- BaRh3Sn2 (space group P6/mmm): WC (remark: doubtful: it includes the strain energy of another functional's geometry) heat of formation -0.55 eV/atom
- GaSb-I, [110], [001] shear strain component = +2.25%: GGA-PBEsol lowest ω_opt(Γ) (< 0 if imaginary) 217.7 1/cm
- Fe(100)/Ba2ZnN2(001) interface: r2SCAN+rVV10 shortest nearest-neighbor distance across the interface 1.91 Å, interface dipole potential 2.87 eV
- Sc3RuRh2Si3 (space group Amm2): r²SCAN bulk modulus B 164 GPa
- Rh3As2 (space group P21/m): r²SCAN Bader partial charge averaged over Rh sites -0.12 e, Bader partial charge averaged over As sites 0.19 e
- ordered PdGe0.5Si0.5 (space group P4mm): GGA-PBEsol bulk modulus B 158 GPa
- Ag2HgSiSe2S2(2 0 -1) surface (space group C2): r²SCAN (remark: perhaps lowered by a distortion) E_surf 0.31 J/m²
- epsilon-NbN (space group P6_3/mmc), under an applied pressure of 1.5 GPa: r²SCAN density of electronic states g(E) within roughly 0.2 eV on either side of the Fermi level 0.553 states/eV per atom
- Pd2SbTe2 (space group P63/mmc): r2SCAN+rVV10 reflection dip wavelength λ_dip 650 nm, R_min at the reflectivity dip 62 %
- ordered MoS0.5Se1.5 (space group Cm), under an applied pressure of 1 GPa: r2SCAN+rVV10 volume per atom 20.3 Å^3/atom
- C30H28N6NiO4S2 (space group P-1): r2SCAN+rVV10 hole effective mass at 4° from the b axis 9.0 m_e
- SrPd2SnAs (space group P4/nmm): r²SCAN ε″ (interband, 0.5 eV) 27, ε″ (interband, 0.75 eV) 34, ε″ (interband, 1 eV) 31, ε″ (interband, 1.25 eV) 27, ε″ (interband, 1.5 eV) 17, ε″ (interband, 2 eV) 9.3
- ordered Cs0.5K0.5Po (space group P-6m2): HSE calculated band gap E_g 0.59 eV
- BaIrGa2 (space group R-3m): GGA-PBEsol lowest ω_opt(Γ) (< 0 if imaginary) 62.25 1/cm, ab-plane electron-phonon resistivity at 300 K 26.26 uOhm cm, c-axis ρ_e-ph at 300 K 124.8 uOhm cm, e-ph coupling constant 0.801, mean free path l_e of conduction electrons at 300 K 3.379 nm
- CeMg2P2 (space group P-3m1): r²SCAN reflection dip wavelength λ_dip 610 nm, R_min at the reflectivity dip 18 %
- Y4Co2Sn5 (space group C2/m): r²SCAN heat of formation -0.61 eV/atom